Q: What does DFT (r2SCAN) give for Co2NpGeC (Cmcm)?
A: The magnitude of the Ge quadrupole coupling constant is 19.6 MHz, the highest NQR transition frequency for Ge is 3.25 MHz, the electric field gradient Vzz at C is -2.67 ×10²¹ V/m² and the EFG asymmetry (C) is 0.45.

Q: What does DFT (r2SCAN) give for Rh4La3CaO12 (Pm)?
A: The magnetization M is 0.05 μB per atom.

Task: estimate the r2SCAN+rVV10 result for In2Ca2S5 (P-3m1).
Answer: shortest In–S distance 2.37 angstrom and shortest Ca–S distance 2.76 angstrom

Q: What does DFT (r2SCAN) give for Zn3Sc (Fm-3m)?
A: The shortest Sc–Zn distance is 2.73 angstrom and the minimum Zn–Zn interatomic distance is 2.73 angstrom.

Q: What does DFT (r2SCAN) give for NbAu2CuTeSe3 (Cm)?
A: The bulk modulus B is 35 GPa.

Q: What does r2SCAN+SOC give for holes in Bi2GeS4 (R-3m) (remark: The undoped crystal's own electrons and holes change the coefficient by 10 μV/K or more up to 10¹⁸ per cm³ at 600 K and up to 10¹⁹ at 900 K, and the second set's often at heavier doping and lower temperature too. Those values hang on the gap, and on giving electrons and holes the same relaxation time. r2SCAN usually makes a gap too narrow. HSE06 gives these bands a gap of 0.73 eV)?
A: The maximum S²σ/τ at 300 K for abs(S) ≥ 100 μV/K is 34 ×10¹⁰ W/(m K² s).

Q: What does DFT (r2SCAN) give for CoNdSi2 (Cmcm)?
A: The shortest Co–Si distance is 2.25 angstrom and the shortest Nd–Si distance is 3.08 angstrom.

Task: estimate the DFT (r2SCAN) result for MoTa6 (I4/mmm).
Answer: position of the reflectivity dip 580 nm and reflectivity at the bottom of the spectral dip 45 %

Task: estimate the DFT (r2SCAN) result for the (1 1 0) surface of AgIrY2C (P4/mmm) (terminated by 2 Y, with IrAgC beneath and, on the other side, IrAgC-terminated, with 2 Y beneath).
Answer: average surface energy 1.71 J/m^2 and mean surface stress (fxx + fyy)/2 (tension positive) 1.0 N/m

Q: What does DFT (r2SCAN) give for Cs2Sb3O13P3 (P-1) (at 300 K)?
A: The a-axis lattice thermal conductivity of a single 100 nm grain is 0.50 W/mK, the lattice thermal conductivity along the b axis within a single 100 nm grain is 0.64 W/mK and the single-grain lattice thermal conductivity κl (c axis, 100 nm grain) is 0.47 W/mK.

Q: What does r2SCAN+rVV10 give for TiC(100) on RuB2(100)?
A: The interfacial work of separation is 3.40 J/m^2, the minimum distance across the interface d_min is 1.60 angstrom and the Φ(TiC) − Φ(RuB2) is -0.520 eV.

Q: What does DFT-PBEsol give for InGaAl8As4P6 (Pm) (+0.75% biaxial strain in the (001) plane)?
A: The orientationally averaged effective hole mass (harmonic average) is 0.267 m₀, the E(ε) − E(0) is 1.269 meV atom⁻¹ and the direction-averaged in-plane stress σip (positive for tension) is 1.258 GPa.